{"formula": "Rb3SmP2S8", "sg": "P2_1", "xc": "r2SCAN+rVV10 and r2SCAN", "remark": "signs depend on the cell's orientation", "piezoelectric stress coefficient (e34) [C/m²]": -0.03, "piezoelectric stress coefficient (e36) [C/m²]": -0.03}
{"formula": "SnO", "sg": "Pca2_1", "xc": "r2SCAN+rVV10 and r2SCAN", "remark": "signs depend on the cell's orientation", "piezoelectric stress coefficient (e15) [C/m²]": -0.05, "piezoelectric stress coefficient (e24) [C/m²]": -0.04, "piezoelectric stress coefficient (e31) [C/m²]": 0.15, "piezoelectric stress coefficient (e32) [C/m²]": -0.15, "piezoelectric stress coefficient (e33) [C/m²]": 0.89}
{"formula": "NaDyNiWO6", "sg": "P2_1", "xc": "r2SCAN+U and HSE06", "remark": "signs depend on the cell's orientation", "piezoelectric stress coefficient (e34) [C/m²]": 0.50, "piezoelectric stress coefficient (e36) [C/m²]": 0.00}
{"formula": "Bi2GeO5", "sg": "Cmc21", "xc": "DFT-r2SCAN", "remark": "signs depend on the cell's orientation", "piezoelectric stress coefficient (e15) [C/m²]": -0.34, "piezoelectric stress coefficient (e24) [C/m²]": 1.49, "piezoelectric stress coefficient (e31) [C/m²]": 1.78, "piezoelectric stress coefficient (e32) [C/m²]": 2.27, "piezoelectric stress coefficient (e33) [C/m²]": 3.08}
{"formula": "langasite-type Ba3Ga3NbSi2O14", "xc": "DFT-r2SCAN", "remark": "signs depend on the cell's orientation", "piezoelectric stress coefficient (e11) [C/m²]": -0.49, "piezoelectric stress coefficient (e14) [C/m²]": -0.05}
{"formula": "CuBe2GaSe4", "sg": "I-42m", "xc": "DFT-r2SCAN", "remark": "signs depend on the cell's orientation", "piezoelectric stress coefficient (e14) [C/m²]": -0.19, "piezoelectric stress coefficient (e36) [C/m²]": -0.10}
{"formula": "FeGe4P4", "sg": "P1", "xc": "DFT-r2SCAN", "remark": "signs depend on the cell's orientation", "piezoelectric stress coefficient (e11) [C/m²]": 0.26, "piezoelectric stress coefficient (e12) [C/m²]": 0.09, "piezoelectric stress coefficient (e13) [C/m²]": -0.04, "piezoelectric stress coefficient (e14) [C/m²]": 0.05, "piezoelectric stress coefficient (e15) [C/m²]": 0.03, "piezoelectric stress coefficient (e16) [C/m²]": -0.03}
{"formula": "BaSiB2Se6", "sg": "P1", "xc": "DFT-r2SCAN", "remark": "signs depend on the cell's orientation", "piezoelectric stress coefficient (e11) [C/m²]": 0.15, "piezoelectric stress coefficient (e12) [C/m²]": -0.10, "piezoelectric stress coefficient (e13) [C/m²]": 0.08, "piezoelectric stress coefficient (e14) [C/m²]": 0.08, "piezoelectric stress coefficient (e15) [C/m²]": 0.01, "piezoelectric stress coefficient (e16) [C/m²]": 0.24}
{"formula": "AgMgGaTe3", "sg": "Cm", "xc": "r2SCAN+rVV10 and r2SCAN", "remark": "signs depend on the cell's orientation", "piezoelectric stress coefficient (e11) [C/m²]": 0.10, "piezoelectric stress coefficient (e12) [C/m²]": -0.06, "piezoelectric stress coefficient (e13) [C/m²]": -0.02, "piezoelectric stress coefficient (e15) [C/m²]": 0.01, "piezoelectric stress coefficient (e24) [C/m²]": -0.03, "piezoelectric stress coefficient (e26) [C/m²]": -0.04}
{"formula": "R-phase BiFeO3", "measured": "BiFeO3 (R3c): piezoelectric coefficient e31 = -3.5 C/m² (effective thin-film e31,f, (100) epitaxial film)", "xc": "PBEsol+U", "remark": "signs depend on the cell's orientation", "piezoelectric stress coefficient (e15) [C/m²]": 2.46, "piezoelectric stress coefficient (e22) [C/m²]": 1.25, "piezoelectric stress coefficient (e31) [C/m²]": 2.23, "piezoelectric stress coefficient (e33) [C/m²]": 2.83}
{"formula": "Ag3Cu3P2S8", "sg": "P1", "xc": "DFT-r2SCAN", "remark": "signs depend on the cell's orientation", "piezoelectric stress coefficient (e11) [C/m²]": 0.34, "piezoelectric stress coefficient (e12) [C/m²]": -0.15, "piezoelectric stress coefficient (e13) [C/m²]": -0.18, "piezoelectric stress coefficient (e14) [C/m²]": 0.01, "piezoelectric stress coefficient (e15) [C/m²]": -0.01, "piezoelectric stress coefficient (e16) [C/m²]": -0.01}
{"formula": "Bi7Ta3O18", "sg": "P1", "xc": "DFT-r2SCAN", "remark": "signs depend on the cell's orientation", "piezoelectric stress coefficient (e21) [C/m²]": 0.55, "piezoelectric stress coefficient (e22) [C/m²]": -0.55, "piezoelectric stress coefficient (e23) [C/m²]": -0.33, "piezoelectric stress coefficient (e24) [C/m²]": 0.28, "piezoelectric stress coefficient (e25) [C/m²]": -0.27, "piezoelectric stress coefficient (e26) [C/m²]": -0.03}